r2SCANh predicts that CuZnW2O8 (P1) has an electronic band gap (r2SCANh hybrid meta-GGA) of 2.70 eV and a ΔEg (smallest vertical gap minus band gap, r²SCANh) of 0.10 eV. r2SCANh predicts that MnPo (F-43m) has an electronic band gap (r2SCANh hybrid meta-GGA) of 2.40 eV and a ΔEg (smallest vertical gap minus band gap, r²SCANh) of 0.00 eV.